First-principles data

[r2SCAN] LaWN3 (Amm2): lightness in the CIE L*a*b* color space = 63, CIE 1976 a* coordinate = 0.00, color parameter b* = -5, metric chroma C*ab = 5
[r2SCAN] In3Sn4 (I4/mmm): lightness in the CIE L*a*b* color space = 95, CIE 1976 a* coordinate = 0.00, color parameter b* = -1, metric chroma C*ab = 1
[r2SCAN] RhPtZn3Sn2 (P63/mmc): lightness in the CIE L*a*b* color space = 75, CIE 1976 a* coordinate = 3, color parameter b* = -1, metric chroma C*ab = 3
[r2SCAN] Y2NiGa3 (Cm): lightness in the CIE L*a*b* color space = 75, CIE 1976 a* coordinate = 2, color parameter b* = 1, metric chroma C*ab = 2
[r2SCAN] Y6MgAl5 (Cmmm): lightness in the CIE L*a*b* color space = 82, CIE 1976 a* coordinate = 1, color parameter b* = 2, metric chroma C*ab = 2
[r2SCAN] Ti2V2W3 (R-3m): lightness in the CIE L*a*b* color space = 77, CIE 1976 a* coordinate = 2, color parameter b* = 2, metric chroma C*ab = 3
[r2SCAN] ZnGa8Al6 (P-3): lightness in the CIE L*a*b* color space = 92, CIE 1976 a* coordinate = 1, color parameter b* = 0.00, metric chroma C*ab = 1
[r2SCAN] V6CrSn (Pm-3): lightness in the CIE L*a*b* color space = 83, CIE 1976 a* coordinate = -1, color parameter b* = 4, metric chroma C*ab = 4
[r2SCAN+rVV10] InZrTe2 (R3m): lightness in the CIE L*a*b* color space = 65, CIE 1976 a* coordinate = 5, color parameter b* = -3, metric chroma C*ab = 6
[r2SCAN+rVV10] Hg2(H2S)(SH) (P1): lightness in the CIE L*a*b* color space = 53, CIE 1976 a* coordinate = 3, color parameter b* = -4, metric chroma C*ab = 5
[r2SCAN] HfZr2Rh2CuAl3 (Amm2): lightness in the CIE L*a*b* color space = 80, CIE 1976 a* coordinate = -1, color parameter b* = 2, metric chroma C*ab = 2
[r2SCAN] Pt5Cu2In (Pbam): lightness in the CIE L*a*b* color space = 85, CIE 1976 a* coordinate = 0.00, color parameter b* = 5, metric chroma C*ab = 5
[r2SCAN] Zn5Ga2 (I4/mmm): lightness in the CIE L*a*b* color space = 95, CIE 1976 a* coordinate = 0.00, color parameter b* = 0.00, metric chroma C*ab = 0.00
[r2SCAN] ScHfNb (P4/nmm): lightness in the CIE L*a*b* color space = 76, CIE 1976 a* coordinate = 2, color parameter b* = 4, metric chroma C*ab = 5
[r2SCAN] AgAu3Zn5 (P63/mcm): lightness in the CIE L*a*b* color space = 91, CIE 1976 a* coordinate = 0.00, color parameter b* = 2, metric chroma C*ab = 2
[r2SCAN+rVV10] Sr2PdSb3 (Pmm2): lightness in the CIE L*a*b* color space = 74, CIE 1976 a* coordinate = 1, color parameter b* = 2, metric chroma C*ab = 2
[r2SCAN] Y3Mg3IrPdCu (P-6): lightness in the CIE L*a*b* color space = 81, CIE 1976 a* coordinate = 1, color parameter b* = 4
[r2SCAN] Ti5Ru4Ga (P4/mmm): lightness in the CIE L*a*b* color space = 81, CIE 1976 a* coordinate = 0.00, color parameter b* = -1, metric chroma C*ab = 1
[r2SCAN] Mg2Rh5GaP2 (P4/mbm): lightness in the CIE L*a*b* color space = 77, CIE 1976 a* coordinate = 0.00, color parameter b* = 4, metric chroma C*ab = 4
[r2SCAN+rVV10] ZnTe (Cmcm): lightness in the CIE L*a*b* color space = 67, CIE 1976 a* coordinate = -1, color parameter b* = -5, metric chroma C*ab = 5
[r2SCAN] Y2IrSi (Amm2): lightness in the CIE L*a*b* color space = 79, CIE 1976 a* coordinate = 1, color parameter b* = 0.00, metric chroma C*ab = 1
[r2SCAN] Ca2Zn6In (P-3m1): lightness in the CIE L*a*b* color space = 89, CIE 1976 a* coordinate = 0.00, color parameter b* = 6, metric chroma C*ab = 6
[r2SCAN] TiNiCu (I4mm): lightness in the CIE L*a*b* color space = 77, CIE 1976 a* coordinate = 1, color parameter b* = -7, metric chroma C*ab = 7
[r2SCAN+rVV10] Ba2Pd4AuBi3 (P-4m2): lightness in the CIE L*a*b* color space = 73, CIE 1976 a* coordinate = 3, color parameter b* = 11, metric chroma C*ab = 11